First-principles data

We ran PBEsol on Nd3SiN (Pm-3m, No. 221) and found that its unit cell volume is 107.9 Å³ and its number of formula units Z is 1.
When ReWTe4 (Cmm2, No. 35) is calculated with r²SCAN+rVV10, the unit cell volume is 323.4 Å³, the number of formula units Z is 2 and the volume per atom is 26.95 Å³.
We ran AM05 on AlGa2In2Sb5 (R3m, No. 160) and found that its unit cell volume (hexagonal axes) is 941.3 Å³, its number of formula units Z is 3 and its volume per atom is 31.38 Å³.
When InPdTiLi (F-43m, No. 216) is calculated with SevenNet-l3i5 (machine-learned potential), the unit cell volume is 258.7 Å³ and the number of atoms in the cell is 16.
We ran r2SCAN on PaKRb2O4 (P2/m, No. 10) and found that its unit cell volume (Z = 1) is 155.3 Å³ and its volume per atom is 19.41 Å³.
When MgHfS3O12 (R3c, No. 161) is calculated with r2SCAN, the unit cell volume (hexagonal axes, Z = 6) is 1478 Å³.
We ran r2SCAN on Mn2Sc (P6_3/mmc, No. 194) and found that its unit cell volume (12 atoms) is 204.1 Å³.
We ran r2SCAN on Re2MoB6 (P6_3/mmc, No. 194) and found that its unit cell volume is 327.6 Å³ and its number of formula units Z is 4.
When Ta52GaSe27 (I4, No. 79) is calculated with r²SCAN+D4, the unit cell volume (Z = 2) is 3963 Å³.
When Ag3LaSi (I4mm, No. 107) is calculated with PET-OMat-S (machine-learned potential), the unit cell volume (Z = 2) is 215.5 Å³.
We ran r2SCAN on MnLiP (P4_222, No. 93) and found that its unit cell volume is 193.0 Å³, its number of formula units Z is 4 and its volume per atom is 16.08 Å³.
We ran r2SCAN on YNa3Si6O15 (C2/m, No. 12) and found that its unit cell volume is 1336 Å³ and its number of formula units Z is 4.
We ran PBE on PtNiAlAs (Pmn21) and found that its unit cell volume is 121.6 Å³ and its number of atoms in the cell is 8.
We ran r2SCAN on WMgN2 (R3m, No. 160) and found that its unit cell volume (hexagonal axes) is 117.4 Å³, its number of formula units Z is 3 and its volume per atom is 9.780 Å³.
When HfSiC2 (P6_3mc, No. 186) is calculated with PBEsol, the unit cell volume (Z = 2) is 103.8 Å³.
We ran revPBE+D3 on TlAsS2 (P2_1/c, No. 14) and found that its unit cell volume (Z = 8) is 799.0 Å³.
When Li2FeCuO4 (I-4m2) is calculated with PBEsol, the unit cell volume is 134.5 Å³, the number of atoms in the cell is 16 and the volume per atom is 8.408 Å³.
When B2 PtAl (Pm-3m) is calculated with r2SCAN, the unit cell volume (Z = 1) is 28.81 Å³.
We ran PBEsol on NiCu2Li (P4/mmm, No. 123) and found that its unit cell volume is 43.97 Å³ and its number of formula units Z is 1.
We ran PBEsol on PbKF2Br (Cmcm, No. 63) and found that its unit cell volume (20 atoms) is 443.5 Å³.
When V2Ca3O8 (C2/m, No. 12) is calculated with r2SCAN, the unit cell volume is 336.2 Å³ and the number of atoms in the cell is 26.
When C15 Rh2La (Fd-3m, No. 227) is calculated with optB88-vdW, the unit cell volume is 455.3 Å³ and the number of formula units Z is 8.
We ran r2SCAN on Sn3Ag2PtNa3 (Cmc2_1, No. 36) and found that its unit cell volume is 785.5 Å³ and its number of atoms in the cell is 36.
When rutile-type ZrO2 is calculated with rigid-ion Morse (force field), the unit cell volume (Z = 2) is 76.76 Å³ and the volume per atom is 12.79 Å³.
When Ho3N2 (P-3m1) is calculated with r²SCAN+D4, the unit cell volume (5 atoms) is 88.35 Å³.
When AgLa4O7 (C2/m, No. 12) is calculated with SevenNet-0 (machine-learned potential), the unit cell volume is 386.6 Å³ and the number of atoms in the cell is 24.
We ran PET-OMat-S (machine-learned potential) on HfTi3O8 (C2/m) and found that its unit cell volume is 268.3 Å³ and its number of atoms in the cell is 24.
When SrLi2F4 (I422, No. 97) is calculated with r2SCAN, the unit cell volume (Z = 2) is 174.2 Å³.
When PbTiSr2O6 (P4/mmm, No. 123) is calculated with r2SCAN, the unit cell volume (10 atoms) is 135.3 Å³ and the volume per atom is 13.53 Å³.
When Sn2NbTa2 (P4/mbm, No. 127) is calculated with PET-OMAD-S (machine-learned potential), the unit cell volume (Z = 2) is 193.2 Å³.
We ran PBEsol on Mg2Hf2AsP3 (Pm) and found that its unit cell volume is 149.5 Å³, its number of formula units Z is 1 and its volume per atom is 18.69 Å³.
We ran PBEsol on BeCd2Zn2Se5 (Imm2) and found that its unit cell volume (Z = 2) is 465.9 Å³.